Simulation summary

1. HfAu₄Cd (space group C2/m, monoclinic): HSE06 volume of the unit cell 223.0 Å³, number of atoms in the cell 12, volume per atom 18.59 Å³
2. Na₅InS₄ (space group I222, orthorhombic): r²SCAN volume of the unit cell 498.0 Å³, number of formula units Z 2, volume per atom 24.90 Å³
3. Hg₂MnF₆ (space group C2/m, monoclinic): r2SCAN+U+rVV10 volume of the unit cell 275.0 Å³, number of atoms in the cell 18, volume per atom 15.28 Å³
4. Zr₄GaB (space group P4/mcc, tetragonal): optPBE-vdW volume of the conventional unit cell (12 atoms) 223.1 Å³
5. CaSe (space group P6₃/mmc, hexagonal): OFR2 conventional cell volume 102.6 Å³, number of formula units Z 2
6. Pd3Al (space group Pm-3m): r²SCAN unit-cell volume (Z = 1) 58.03 Å³
7. LiCuS (space group P-43m): HSE06 unit cell volume (12 atoms) 174.8 Å³, volume per atom 14.57 Å³
8. AuGeP (space group R3m): HSE06 unit-cell volume (hexagonal axes) 197.3 Å³, number of atoms in the cell 9
9. TiAuAl2 (space group P4/mmm): PET-MAD-S 1.6 (machine-learned potential) volume of the conventional unit cell 62.39 Å³, number of formula units Z 1, volume per atom 15.60 Å³
10. In3N2As (space group P3m1): PBE unit cell volume (6 atoms) 121.7 Å³
11. Sr₃CuO₂(O₂)₂ (space group P2₁/c, monoclinic): r2SCAN+U+rVV10 cell volume 577.2 Å³, number of atoms in the cell 40, volume per atom 14.43 Å³
12. ordered Cd₀.₅Zn₀.₅Te₀.₅Se₀.₅ (space group R3m, rhombohedral): Stillinger-Weber (force field) unit cell volume (hexagonal axes) 336.9 Å³, number of atoms in the cell 12
13. MnPtSe4 (space group P2/m): SCAN+rVV10 unit cell volume (Z = 1) 127.1 Å³
14. α-CaB₄O₇: vdW-DF2 cell volume (96 atoms) 994.6 Å³, volume per atom 10.36 Å³
15. Zr₃N (space group R-3c, rhombohedral): r²SCAN unit cell volume (hexagonal axes, Z = 6) 438.0 Å³, volume per atom 18.25 Å³
16. FeCo₂Pd (space group P-6m2, hexagonal): PBEsol cell volume V (4 atoms) 47.30 Å³
17. zinc-blende BeSe (space group F-43m): rSCAN volume of the unit cell (Z = 4) 137.1 Å³
18. MgAuAgIn (space group F-43m, cubic): MACE-MPA-0 (machine-learned potential) unit-cell volume (Z = 4) 305.8 Å³, volume per atom 19.11 Å³
19. AuSbI₃Br (space group P1, triclinic): r²SCAN unit cell volume 245.7 Å³, number of atoms in the cell 6, volume per atom 40.95 Å³
20. Zr₆In₂N (space group Fm-3m, cubic): WC volume of the unit cell (Z = 4) 707.7 Å³
21. Hf₂GeN (space group P6₃/mmc, hexagonal): r²SCAN conventional cell volume (Z = 2) 121.4 Å³
22. In2AlP3 (space group Imm2): PBEsol volume of the unit cell 283.0 Å³, number of atoms in the cell 12
23. YNbO₄ (space group P-4m2, tetragonal): MACE-MPA-0+D3(BJ) (machine-learned potential) volume of the unit cell 69.27 Å³, number of atoms in the cell 6
24. Li₂B₄O₇ (space group P-1, triclinic): r2SCAN+rVV10 unit cell volume 519.5 Å³, number of atoms in the cell 52